Simulation summary

| compound | space group | system | theory | remark | result | experiment |
|---|---|---|---|---|---|---|
| PtIrLaSi2 | P4/nmm | - | HSE06 hybrid DFT | - | calculated bandgap 0.00 eV | - |
| L12 Cu3Pd(111) | Pm-3m | - | RPBE | on (111), next to Cu and Pd | RPBE dissociative adsorption energy of H2 (adjacent fragments) -0.28 eV | - |
| InAl2F9 | P321 | at 300 K | r2SCAN meta-GGA | - | grain-interior phonon thermal conductivity parallel to a at 100 nm grain size 2.7 W m⁻¹ K⁻¹; phonon thermal conductivity in the b direction inside one 100 nm grain 2.7 W m⁻¹ K⁻¹; c-axis lattice thermal conductivity of a single 100 nm grain 3.6 W m⁻¹ K⁻¹ | - |
| GaCa2PN4 | Pmn2_1 | - | r2SCAN meta-GGA | - | crystal density 3.74 g/cm^3; E_compound − E_competing phases 206 meV per atom; cohesive energy of the solid 4.65 eV/atom | - |
| U3SrBa2N8 | R3m | - | r2SCAN meta-GGA | - | shear modulus 32.3 GPa; Young's modulus 85.6 GPa; Poisson's ratio ν 0.33; crystal density 7.36 g/cm^3; bulk modulus under hydrostatic loading 73.0 GPa; elastic anisotropy index Aᵁ 2.5 | - |
| AlNSBr3 | P2_1/c | - | r2SCAN+rVV10 | - | elastic tensor component C44 8.6 GPa; elastic tensor component C55 9.2 GPa; elastic tensor component C66 7.5 GPa; elastic tensor component C15 -2.6 GPa; elastic tensor component C25 -2.9 GPa; elastic tensor component C35 -1.5 GPa | - |
| NbTaP | Pnma | - | r2SCAN meta-GGA | - | Re(ε) at 633 nm -0.41; imaginary part of the dielectric function at 633 nm 23 | - |
| InTa(PO4)2 | C2/m | holes | HSE06 + spin-orbit coupling | - | thermoelectric power (TEP) at 900 K with doping of 1e+18 per cubic centimetre 805 μV K⁻¹; thermoelectric power (TEP) at 900 K with doping of 1e+19 per cubic centimetre 607 μV K⁻¹; thermoelectric power (TEP) at 900 K with doping of 1e+20 per cubic centimetre 408 μV K⁻¹; thermoelectric power (TEP) at 900 K with doping of 1e+21 per cubic centimetre 206 μV K⁻¹ | - |
| Rb2LiAuH6 | I4/mmm | +0.5% uniaxial strain along [100] | DFT (PBEsol) | - | volume 15.3 Å3/atom | - |
| ordered In2S0.5Se0.5 | C2/m | - | DFT (PBEsol) | - | electronic density of states near the Fermi level (within about 0.2 eV) 0.314 states/eV per atom | - |
| ordered Cs0.5Rb2.5CO3F | Pm | - | r2SCAN+D3(BJ)-ATM | doubtful | directional harmonic mean hole mass ⟨1/mh*⟩⁻¹ 4.959 m_0 | - |
| BiYO3 | R3c | - | r2SCAN meta-GGA | - | coefficient of thermal expansion (CTE) in the a direction at 300 K -0.4 ×10⁻⁶ K⁻¹; αb (300 K) -0.4 ×10⁻⁶ K⁻¹; lattice thermal expansion coefficient (1/c)(dc/dT) at 300 K 7.1 ×10⁻⁶ K⁻¹ | - |
| Sn3TaSe6Te2 | P-6m2 | - | OFR2 | doubtful: it includes the strain energy of another functional's geometry | ΔEf -0.20 eV/atom | - |
| C15 TiCo2 | Fd-3m | +5.4% shear strain between [001] and [110] | DFT (PBEsol) | - | wavenumber of the lowest-lying optical phonon at the Brillouin zone centre (negative if imaginary) -65.39 1/cm | - |
| Zr2PtAu3 | P4mm | - | r2SCAN meta-GGA | - | Zr-4d N(EF) per eV per Zr atom 0.63; Pt-5d N(EF) per eV per Pt atom 0.094; Au-5d N(EF) per eV per Au atom 0.046 | - |
| SrPdCl6 | R-3m | - | PBEsol+DMFT | - | maximum dynamically screened moment of a d shell in the paramagnetic state 0.037 μB; instantaneous d-shell moment (maximum over sites) 1.062 μB | - |
| V2FeO6 | P4_2nm | - | r2SCAN+U | - | 3d-projected electron count per Fe site in the occupied bands 5.6; iron 3d band centre (filled states only, valence band top at zero) -6.25 eV; 3d-projected electron count per V site in the occupied bands 2.8; vanadium 3d band centre (filled states only, valence band top at zero) -3.91 eV; 2p-projected electron count per O site in the occupied bands 4.9; oxygen 2p band centre (filled states only, valence band top at zero) -3.52 eV | - |
| AmS2O9 | P-1 | - | r2SCAN meta-GGA | - | calculated bandgap 1.27 eV | - |
| Al2PtPd5 | Pbam | - | r2SCAN meta-GGA | - | DOS(EF) (with SOC) 0.71 per eV per atom | - |
| NaLi2MnCO7P | P-1 | - | r2SCAN+U | - | E_above_hull 22 meV per atom; crystal density 2.84 g/cm^3 | - |
| AuV6Sb | Pm-3 | - | r2SCAN meta-GGA | metallic, and in good metals electrons carry most of the heat | Pugh ratio (K/G) 1.68; longitudinal sound velocity vL 5.29 km/s; transverse sound velocity 3.05 km/s; average sound speed v_avg 3.38 km/s; Debye temp. 407 K; minimum lattice thermal conductivity 1.0 W m⁻¹ K⁻¹ | - |
| Bi2BaO6 | P-31m | - | r2SCAN+rVV10 | - | volume 17.3 Å3/atom | - |
| Cr2CaAs2 | P-3m1 | - | r2SCAN meta-GGA | not the ground state | ΔEf -0.67 eV/atom | - |
| AgPS4 | P-1 | - | r2SCAN+rVV10 | - | hole mass along an axis tilted 6° from [1−11] 1.3 m_0; hole mass along an axis tilted 3° from [011] 1.7 m_0; valence-band hole effective mass at an angle of 25° to a 2.4 m_0 | - |
| BaMg2PtGa | I4mm | - | r2SCAN meta-GGA | - | 5p-projected electron count per Ba site in the occupied bands 6.0; EF-referenced center of mass of the occupied Ba 5p partial DOS -13.60 eV; 5d-projected electron count per Pt site in the occupied bands 9.4; EF-referenced center of mass of the occupied Pt 5d partial DOS -3.05 eV; 4s-projected electron count per Ga site in the occupied bands 1.7; EF-referenced center of mass of the occupied Ga 4s partial DOS -6.09 eV | - |
| RuBa3N3 | Cmcm | - | r2SCAN meta-GGA | - | shortest Ru–N bond length 1.85 Å; shortest Ba–N bond length 2.65 Å | - |
| C5H6N2O4 | P-1 | - | r2SCAN+rVV10 | - | mean Bader charge on carbon atoms 0.89 e; mean Bader charge on hydrogen atoms 0.38 e; mean Bader charge on oxygen atoms -1.25 e; mean Bader charge on nitrogen atoms -0.85 e | - |
| Rh8Fe | I4/mmm | - | r2SCAN meta-GGA | - | R(450 nm) 77 %; R(550 nm) 80 %; R(633 nm) 81 %; R(650 nm) 81 % | - |
| Cu3Ir2Pt | P-6m2 | - | HSE06 hybrid DFT | - | wavenumber of the lowest-lying optical phonon at the Brillouin zone centre (negative if imaginary) 38.99 1/cm | - |
| AlAuSe2 | R-3m | - | PET-OMat-S+D3(BJ) (machine-learned potential) | - | C11 86.87 GPa; C12 32.70 GPa; C13 42.39 GPa; C33 271.9 GPa; C44 -4.72 GPa | - |
| FeSi-type SnRh | - | n-type carriers | HSE06 + spin-orbit coupling | - | thermoelectric power (TEP) at 600 K with doping of 1e+18 per cubic centimetre 44 μV K⁻¹; thermoelectric power (TEP) at 600 K with doping of 1e+19 per cubic centimetre 43 μV K⁻¹; thermoelectric power (TEP) at 600 K with doping of 1e+20 per cubic centimetre 41 μV K⁻¹; thermoelectric power (TEP) at 600 K with doping of 1e+21 per cubic centimetre -20 μV K⁻¹ | - |
| LiCa2Mn2Si5O14(OH) | P-1 | - | r2SCAN+U shifted to the HSE06 gap | - | long-wavelength index of refraction 1.66; ε∞ 2.76; n at 589 nm 1.68; optical birefringence (λ → ∞) 0.021; birefringence at 589 nm 0.022; Abbe number Vd 65 | refractive index 1.66 (lithiomarsturite, at 589 nm, middle principal value) |